Se₄Te (#9) | r2SCAN + spin-orbit coupling (remark: The undoped crystal's own electrons and holes change the coefficient by 10 μV/K or more up to 10¹⁸ per cm³ at 600 K and up to 10¹⁹ at 900 K, and the second set's often at heavier doping and lower temperature too. Those values hang on the gap, and on giving electrons and holes the same relaxation time. r2SCAN usually makes a gap too narrow. HSE06 gives these bands a gap of 1.09 eV) | undoped conductivity over relaxation time (best conducting, 600 K) 0.021 ×10¹⁸ per Ω m s | undoped conductivity over relaxation time (best conducting, 900 K) 0.34 ×10¹⁸ per Ω m s | undoped conductivity over relaxation time (second, 600 K) 0.0066 ×10¹⁸ per Ω m s | undoped conductivity over relaxation time (second, 900 K) 0.11 ×10¹⁸ per Ω m s | undoped conductivity over relaxation time (third, 600 K) 0.0024 ×10¹⁸ per Ω m s | undoped conductivity over relaxation time (third, 900 K) 0.041 ×10¹⁸ per Ω m s
AsCdPSn (#9) | r2SCAN + spin-orbit coupling (remark: The undoped crystal's own electrons and holes change the coefficient by 10 μV/K or more up to 10¹⁸ per cm³ at 600 K and up to 10¹⁹ at 900 K, and the second set's often at heavier doping and lower temperature too. Those values, of which some even have their sign reversed, hang on the gap, and on giving electrons and holes the same relaxation time. r2SCAN usually makes a gap too narrow. HSE06 gives these bands a gap of 0.74 eV) | undoped conductivity over relaxation time (best conducting, 300 K) 0.00059 ×10¹⁸ per Ω m s | undoped conductivity over relaxation time (best conducting, 600 K) 0.072 ×10¹⁸ per Ω m s | undoped conductivity over relaxation time (best conducting, 900 K) 0.44 ×10¹⁸ per Ω m s | undoped conductivity over relaxation time (second, 300 K) 0.00046 ×10¹⁸ per Ω m s | undoped conductivity over relaxation time (second, 600 K) 0.060 ×10¹⁸ per Ω m s | undoped conductivity over relaxation time (second, 900 K) 0.38 ×10¹⁸ per Ω m s
SrTe₂ (#140) | r2SCAN + spin-orbit coupling (remark: The undoped crystal's own electrons and holes change the coefficient by 10 μV/K or more up to 10¹⁸ per cm³ at 600 K and up to 10¹⁹ at 900 K, and the second set's often at heavier doping and lower temperature too. Those values, of which some even have their sign reversed, hang on the gap, and on giving electrons and holes the same relaxation time. r2SCAN usually makes a gap too narrow. HSE06 gives these bands a gap of 0.84 eV) | undoped conductivity over relaxation time (300 K) 0.00025 ×10¹⁸ per Ω m s | undoped conductivity over relaxation time (600 K) 0.089 ×10¹⁸ per Ω m s | undoped conductivity over relaxation time (900 K) 0.80 ×10¹⁸ per Ω m s
Cs2CeCl6 (P-3m1) | r2SCAN + spin-orbit coupling | undoped conductivity over relaxation time (900 K) 0.00014 ×10¹⁸ per Ω m s
GeS₇Sb₄ (#11) | r2SCAN + spin-orbit coupling (remark: The undoped crystal's own electrons and holes change the coefficient by 10 μV/K or more up to 10¹⁸ per cm³ at 900 K, and the second set's often at heavier doping and lower temperature too. Those values hang on the gap, and on giving electrons and holes the same relaxation time. r2SCAN usually makes a gap too narrow. HSE06 gives these bands a gap of 1.58 eV) | undoped conductivity over relaxation time (600 K) 4e-05 ×10¹⁸ per Ω m s | undoped conductivity over relaxation time (900 K) 0.0036 ×10¹⁸ per Ω m s
CdGeSr (#62) | HSE06 + spin-orbit coupling | undoped conductivity over relaxation time (a, 300 K) 12 ×10¹⁸ per Ω m s | undoped conductivity over relaxation time (a, 600 K) 13 ×10¹⁸ per Ω m s | undoped conductivity over relaxation time (a, 900 K) 16 ×10¹⁸ per Ω m s | undoped conductivity over relaxation time (b, 300 K) 16 ×10¹⁸ per Ω m s | undoped conductivity over relaxation time (b, 600 K) 20 ×10¹⁸ per Ω m s | undoped conductivity over relaxation time (b, 900 K) 27 ×10¹⁸ per Ω m s
BiInO₆W (#163) | r2SCAN + spin-orbit coupling | undoped conductivity over relaxation time (900 K) 0.00033 ×10¹⁸ per Ω m s
S₃Sb₁₆Se₂₁ (#2) | r2SCAN + spin-orbit coupling (remark: The undoped crystal's own electrons and holes change the coefficient by 10 μV/K or more up to 10¹⁸ per cm³ at 900 K, and the second set's often at heavier doping and lower temperature too. Those values hang on the gap, and on giving electrons and holes the same relaxation time. r2SCAN usually makes a gap too narrow) | undoped conductivity over relaxation time (600 K) 0.00026 ×10¹⁸ per Ω m s | undoped conductivity over relaxation time (900 K) 0.014 ×10¹⁸ per Ω m s
chalcopyrite As₂MgSn (#122) | HSE06 + spin-orbit coupling | undoped conductivity over relaxation time (a, 900 K) 0.0017 ×10¹⁸ per Ω m s | undoped conductivity over relaxation time (c, 900 K) 0.0018 ×10¹⁸ per Ω m s
As₂Se₃ (arsenic(III) selenide) (#2) | r2SCAN + spin-orbit coupling | undoped conductivity over relaxation time (900 K) 0.0012 ×10¹⁸ per Ω m s
CdHgTe₂ (#31) | HSE06 + spin-orbit coupling | undoped conductivity over relaxation time (300 K) 0.00013 ×10¹⁸ per Ω m s | undoped conductivity over relaxation time (600 K) 0.031 ×10¹⁸ per Ω m s | undoped conductivity over relaxation time (900 K) 0.24 ×10¹⁸ per Ω m s
LiSbYb (#62) | r2SCAN + spin-orbit coupling (remark: The undoped crystal's own electrons and holes change the coefficient by 10 μV/K or more up to 10²¹ per cm³ at 300 K, up to 10²¹ at 600 K and up to 10²¹ at 900 K, and the second set's often at heavier doping and lower temperature too. Those values, of which some even have their sign reversed, hang on the overlap, and on giving electrons and holes the same relaxation time. r2SCAN can close a real gap; The holes are so heavy that they may hop rather than move in bands, which the calculation assumes) | undoped conductivity over relaxation time (300 K) 33 ×10¹⁸ per Ω m s | undoped conductivity over relaxation time (600 K) 65 ×10¹⁸ per Ω m s | undoped conductivity over relaxation time (900 K) 91 ×10¹⁸ per Ω m s